The Mg_Ti–Mg_Ti complex in rutile (O2Ti) was studied in r²SCAN (remark: sensitive to the host's soft mode), where its metastable transition level above valence band (-1/-2) equals -0.05 eV and its metastable transition level above valence band (-2/-3) equals -0.17 eV.
Within HSE, the Hf_Al–Ge_Al complex in α-Al2O3 (remark: some electrons of Ge_Al–Hf_Al(-4) may be the host's own; Ge_Al–Hf_Al(-4) may not be converged; the host may rearrange around Ge_Al–Hf_Al(-4)) is found to have a metastable transition level above valence band (-3/-4) of 7.90 eV and a metastable transition level below conduction band (-3/-4) of 0.20 eV.
The V_S–Na_Zn complex in zinc-blende SZn [F-43m, No. 216] was studied in r²SCAN, where its metastable transition level above valence band (+1/0) equals 1.74 eV and its metastable transition level above valence band (0/-1) equals 1.16 eV.
The P_Si–Al_Si complex in hafnon (HfO4Si) was studied in HSE (remark: Al_Si–P_Si(-2) has rearranged away from the named sites), where its metastable transition level above valence band (-1/-2) equals 4.99 eV and its metastable transition level below conduction band (-1/-2) equals 2.25 eV.
The La_Hf–La_Hf complex in ordered Hf0.5Zr0.5O2 [Pc, No. 7] (an ordered alloy) was studied in r²SCAN (remark: the host may rearrange around La_Hf–La_Hf(0); La_Hf–La_Hf can rearrange into a lower defect), where its metastable transition level above valence band (+1/0) equals 0.00 eV and its metastable transition level above valence band (0/-1) equals 0.32 eV.
Within r²SCAN, the Si_N–O_N complex in β-N4Si3 is found to have a metastable transition level above valence band (+2/+1) of 2.46 eV, a metastable transition level above valence band (+1/0) of 1.25 eV and a metastable transition level above valence band (-2/-3) of 4.91 eV.
Within HSE, the V_Mg–N_O complex in MgO (remark: N_O–v_Mg(+5) may not be converged; N_O–v_Mg can rearrange into a lower defect) is found to have a metastable transition level above valence band (+5/+4) of 0.69 eV and a metastable transition level below conduction band (+5/+4) of 5.85 eV.
Within r²SCAN, C on N's site next to a vacancy of Al in wurtzite AlN [P63mc] (remark: C_N–v_Al can rearrange into a lower defect) is found to have a metastable transition level above valence band (-1/-2) of 1.92 eV.
Si on Zr's site next to Si on Zr's site in monoclinic ZrO2 [P21/c] was studied in HSE (remark: some electrons of Si_Zr–Si_Zr(-2) may be the host's own; a level of Si_Zr–Si_Zr may be missing), where its metastable transition level above valence band (-1/-2) equals 4.20 eV and its metastable transition level below conduction band (-1/-2) equals 1.01 eV.
The V_In–Hf_In complex in GaInO4Zn [P2/m, No. 10] (an ordered alloy) was studied in HSE (remark: the host may rearrange around Hf_In–v_In(+1); Hf_In–v_In can rearrange into a lower defect), where its metastable transition level above valence band (+1/0) equals 1.48 eV and its metastable transition level below conduction band (+1/0) equals 1.50 eV.
Within HSE, the point defect C_O in alpha-quartz O2Si [P3221, No. 154] is found to have a metastable transition level above valence band (+2/+1) of 2.23 eV, a metastable transition level below conduction band (+2/+1) of 5.55 eV, a metastable transition level above valence band (+1/0) of 1.69 eV and a metastable transition level below conduction band (+1/0) of 6.10 eV.
The point defect N_O in argutite (GeO2) was studied in HSE (remark: the host may rearrange around N_O(+4)), where its metastable transition level above valence band (+4/+3) equals 0.45 eV and its metastable transition level below conduction band (+4/+3) equals 3.29 eV.
The P_Si–N_O complex in O4SiZr [I41/amd, No. 141] was studied in HSE (remark: the host may rearrange around N_O–P_Si(+3)), where its metastable transition level above valence band (+4/+3) equals 0.42 eV and its metastable transition level below conduction band (+4/+3) equals 6.03 eV.
Within r²SCAN, Ta on Sn's site next to a vacancy of O in rutile SnO2 [P42/mnm] is found to have a metastable transition level above valence band (+3/+2) of 1.26 eV and a metastable transition level above valence band (+2/+1) of 1.37 eV.
Within HSE, the H_i–S_N complex in zinc-blende BN is found to have a metastable transition level above valence band (+1/0) of 2.40 eV and a metastable transition level below conduction band (+1/0) of 3.40 eV.
Within HSE, Ge on La's site next to interstitial O in hexagonal La2O3 [P-3m1] (remark: some electrons of Ge_La–O_i(-5) may be the host's own; the host may rearrange around Ge_La–O_i(-5)) is found to have a metastable transition level above valence band (-4/-5) of 4.32 eV and a metastable transition level below conduction band (-4/-5) of 0.99 eV.